Computed values

Q: What does DFT-r2SCAN give for intermetallic PrRhIn₂ (Cmcm)?
A: The unit cell volume (Z = 4) is 365.6 Å³ and the volume per atom is 22.85 Å³.

Task: estimate the DFT-PBEsol result for Cd₂GeTe₄ (I-42m).
Answer: cell volume 468.6 Å³, number of formula units Z 2 and volume per atom 33.47 Å³

Q: What does MACE-MPA-0 (machine-learned potential) give for Na2BiAsSnS6 (P3)?
A: The volume of the unit cell (11 atoms) is 271.2 Å³.

Q: What does HSEsol give for Mg₄AgP₃ (magnesium silver phosphide) (Imm2)?
A: The conventional cell volume (Z = 2) is 327.7 Å³.

Task: estimate the vdW-DF3-opt2 result for Na₂BeGeSe₄ (I-4).
Answer: conventional cell volume 381.2 Å³ and number of atoms in the cell 16

Q: What does DFT-r2SCAN give for intermetallic Ti₅Mo₄In (P4/mmm)?
A: The unit cell volume (Z = 1) is 164.3 Å³.

Task: estimate the PET-OMat-S (machine-learned potential) result for TaSi₄C₅ (P3m1).
Answer: unit cell volume (Z = 1) 112.5 Å³

Q: What does DFT-PBEsol give for intermetallic Ru₃Cu₂Al₅ (P4/mmm)?
A: The volume of the conventional unit cell is 131.0 Å³, the number of formula units Z is 1 and the volume per atom is 13.10 Å³.

Q: What does PET-OMAD-S (machine-learned potential) give for KCuTiN₂ (potassium copper titanium nitride) (P-4m2)?
A: The unit-cell volume is 77.31 Å³ and the number of formula units Z is 1.

Task: estimate the r²SCAN+rVV10 result for Ba₂BSe₄ (P2₁/m).
Answer: conventional cell volume 383.7 Å³ and number of atoms in the cell 14

Task: estimate the HSE06+D3 result for GaSbI₆ (R-3).
Answer: volume of the conventional unit cell (hexagonal axes) 1906 Å³ and number of formula units Z 6

Q: What does DFT-r2SCAN give for ordered PbSe₀.₄Te₀.₆ (I4/mmm)?
A: The conventional cell volume is 656.0 Å³, the number of atoms in the cell is 20 and the volume per atom is 32.80 Å³.

Q: What does MS2 give for Heusler Ru₂MnSi (Fm-3m)?
A: The unit cell volume (16 atoms) is 201.1 Å³.

Q: What does DFT-r2SCAN give for SrZn2AlGe (I4mm)?
A: The cell volume V is 203.7 Å³ and the number of formula units Z is 2.

Task: estimate the LAK result for Ti₃SiC₂ (P6₃/mmc).
Answer: unit cell volume (Z = 2) 146.2 Å³

Task: estimate the DFT-r2SCAN result for Y₃BiO₇ (yttrium bismuth oxide) (Cmcm).
Answer: cell volume V (44 atoms) 608.1 Å³